PET-MAD-S 1.6 (machine-learned potential) predicts that YZr (No. 187) has a unit cell volume (Z = 1) of 54.73 Å³ and a volume per atom of 27.36 Å³.
SevenNet-l3i5 (machine-learned potential) gives HfTiO4 (Pc) (remark: doubtful) a volume of the unit cell of 136.2 Å³ and a number of atoms in the cell of 12.